Calculated properties

[PBEsol on HSE06 bands + SOC] trigonal B2NP (P3m1), biaxial ε_∥ = +1.5%, (11-20) plane: hole mobility at 300 K (in the strained plane, on average) = 280.6 cm²/(V s)